Calculated properties

BaCuBe2F8 (C2/m, no. 12)
functional: r2SCAN+U
formation energy from the elements: -3.3 eV/atom

InAlO3 (P63/mmc, no. 194)
functional: HSEsol
calculated bandgap: 4.2 eV

Zr6RhSb2 (P-62m, no. 189)
functional: DFT-r2SCAN
number of electrons in occupied 5p states per Sb atom: 3.6
barycentre of the filled part of the Sb 5p band referenced to the Fermi energy: -3.61 eV

Ge7Si25 (P1, no. 1), electrons in the conduction band
functional: HSE06 + SOC
maximum power factor divided by relaxation time at room temperature: 15 ×10¹⁰ W/(m K² s)
maximum power factor divided by relaxation time at 600 K: 40 ×10¹⁰ W/(m K² s)
maximum power factor divided by relaxation time at 900 K: 67 ×10¹⁰ W/(m K² s)

KLaHf2O6 (Amm2)
functional: DFT-PBEsol
volume per atom: 14 Å3/atom

Hf2TaS3Te3, sheet
functional: DFT-HSE06
electronic density of states near the Fermi level (within about 0.4 eV): 0.328 states/eV per atom

ZrPdPtZn (I-4m2)
functional: DFT-r2SCAN
volume per atom: 16 Å3/atom

LiZn2GaCl6 (C2/c)
functional: r2SCAN+rVV10
calculated direct band gap: 3.66 eV

Hf2ZrSi (Cmcm, no. 63)
functional: DFT-r2SCAN
mean Bader charge on hafnium atoms: 0.57 e
mean Bader charge on zirconium atoms: 0.96 e
mean Bader charge on silicon atoms: -2.10 e

NaCu2PSe4 (I-42m, no. 121)
functional: DFT-r2SCAN
CBM effective mass: 0.22 m₀

Zn3MnO4 (Pmn21, no. 31)
functional: DFT-HSE06
clamped-ion dielectric permittivity ε(∞): 3.80
refr. index: 1.95
birefringence magnitude: 0.015
electronic zero-frequency reflectivity R(0): 0.104
electronic dipole polarizability: 11.3 Å³ per formula unit

HfTiAs2 (P-6m2)
functional: DFT-r2SCAN
Bader volume averaged over Hf sites: 14.0 Å³
Bader volume averaged over Ti sites: 10.5 Å³
Bader volume averaged over As sites: 24.8 Å³

CoIr4Ga5 (P4/mmm)
functional: DFT-r2SCAN
Bader volume averaged over Co sites: 12.0 Å³
Bader volume averaged over Ir sites: 18.0 Å³
Bader volume averaged over Ga sites: 10.1 Å³

HgZnSSe(010) (Pm, no. 6), 18.1-Å-thick slab
functional: DFT-PBEsol
calculated lowest direct bandgap: 0.775 eV

MnFe2Pt2Ni (P4/mmm, no. 123)
functional: DFT-r2SCAN
remark: not the ground state
electronic density of states near the Fermi level (within about 0.4 eV): 0.600 states/eV per atom
spin polarization near EF: -53.56 %
largest single-site spin moment (m_max): 3.874 μB

Pd8Ga (I4/mmm)
functional: DFT-r2SCAN
Bader volume averaged over Pd sites: 15.4 Å³
Bader volume averaged over Ga sites: 10.9 Å³